{"compound": "FeGaAl", "space_group": "I4mm", "method": "SevenNet-l3i5 (machine-learned potential)", "unit cell volume (Z = 2) [Å³]": 78.11}
{"compound": "Ca", "space_group": "I4/mmm", "method": "r2SCAN+rVV10", "unit cell volume [Å³]": 85.99, "number of atoms in the cell": 2}
{"compound": "intermetallic Sc3PtNi2", "space_group": "P4/mmm, tetragonal", "method": "r2SCAN", "unit-cell volume (Z = 1) [Å³]": 97.91}
{"compound": "copper(III) fluoride", "space_group": "C2/m, monoclinic", "method": "MACE-MPA-0+D3(BJ) (machine-learned potential)", "conventional cell volume [Å³]": 206.9, "number of atoms in the cell": 16, "volume per atom [Å³]": 12.93}